DFT-r2SCAN run on Fe3InSnPb [Amm2] (remark: another spin order may be lower) finished: net moment per formula unit = 7.15 μB
DFT-r2SCAN run on zirconium tin silicide (Zr₆SnSi₂) [P6̄, #174] finished: net moment per formula unit = 0.00 μB